IrSn2 (space group Fm-3m) by PBE → unit cell volume (12 atoms) 271.8 Å³, volume per atom 22.65 Å³
Cr6GaPb (space group Pm-3) by PBEsol → unit cell volume 103.4 Å³, number of formula units Z 1, volume per atom 12.92 Å³
MnAl2C2 (space group P2/c) by r²SCAN → unit cell volume (Z = 2) 114.1 Å³, volume per atom 11.41 Å³
AgAlSnTe₄ (space group #82) by r²SCAN+D3(BJ)-ATM+SOC → unit cell volume 465.4 Å³, number of formula units Z 2
rock-salt KF by PBE+D3(BJ) → unit cell volume (Z = 4) 152.3 Å³
clausthalite (PbSe) by LDA → unit cell volume 221.4 Å³, number of formula units Z 4
C₉H₂₀LiN₃O₂S (space group #2) by r²SCAN+rVV10 → unit cell volume (Z = 2) 642.2 Å³
FePdAl₂ (space group #225) by r²SCAN → unit cell volume (16 atoms) 212.0 Å³, volume per atom 13.25 Å³
Zr₄C₃ (space group #166) by r²SCAN → unit cell volume (hexagonal axes) 314.3 Å³, number of formula units Z 3
Sr2RuS4 (space group I4/mmm) by revTPSS → unit cell volume 318.2 Å³, number of atoms in the cell 14
PrAs (space group Fm-3m) by r²SCAN+rVV10 → unit cell volume 223.4 Å³, number of formula units Z 4
3R-ZrCl₂ by rev-vdW-DF2 → unit cell volume (hexagonal axes) 192.0 Å³, number of formula units Z 3
CaCu₂Sn (space group #123) by r²SCAN → unit cell volume (4 atoms) 76.12 Å³, volume per atom 19.03 Å³
YScBi₂O₆ (space group #146) by PBEsol → unit cell volume (hexagonal axes) 437.4 Å³, number of atoms in the cell 30
reidite (ZrSiO₄) (space group #88) by PBEsol → unit cell volume (Z = 4) 235.0 Å³
Cs2CeO3 (space group Cmc21) by r²SCAN → unit cell volume (Z = 4) 577.7 Å³
Mg3Pt4Ga4 (space group Immm) by r²SCAN → unit cell volume (22 atoms) 368.9 Å³, volume per atom 16.77 Å³
CeUO4 (space group R-3m) by r²SCAN+U → unit cell volume (hexagonal axes) 247.3 Å³, number of atoms in the cell 18
HfSn₃O₈ (space group #65) by SevenNet-0 (machine-learned potential) → unit cell volume 303.5 Å³, number of formula units Z 2
Li3Ti2VO6 (space group C2/m) by r²SCAN → unit cell volume (24 atoms) 215.3 Å³
Zr4AgIn3 (space group P4/mmm) by optPBE-vdW → unit cell volume (Z = 1) 174.2 Å³
InHF₂ (space group #194) by SevenNet-0 (machine-learned potential) → unit cell volume 158.2 Å³, number of formula units Z 2
NiZn2Cu5 (space group Pmmm) by SG4 → unit cell volume 93.58 Å³, number of formula units Z 1, volume per atom 11.70 Å³
CsPbCO₃F (space group #187) by PBEsol → unit cell volume 124.0 Å³, number of atoms in the cell 7
PbZn7S7Se (space group P3m1) by r²SCAN → unit cell volume (Z = 1) 340.3 Å³
RbNa₂H₃ (space group #71) by r²SCAN → unit cell volume 219.2 Å³, number of formula units Z 2
wurtzite CdS by PBEsol → unit cell volume (4 atoms) 98.82 Å³
Au2Ni3Sn2 (space group R-3m) by PBEsol → unit cell volume (hexagonal axes) 324.1 Å³, number of formula units Z 3, volume per atom 15.43 Å³
Mg₃Sb₂ (space group #12) by optB88-vdW → unit cell volume 269.3 Å³, number of formula units Z 2, volume per atom 26.93 Å³
In₃S₄ (space group #166) by r²SCAN+rVV10 → unit cell volume (hexagonal axes, Z = 3) 467.0 Å³
BGa₃Al₄N₈ (space group #156) by PBEsol → unit cell volume (16 atoms) 164.4 Å³
Ga₅RuO₄ (space group #2) by r²SCAN → unit cell volume 920.8 Å³, number of atoms in the cell 80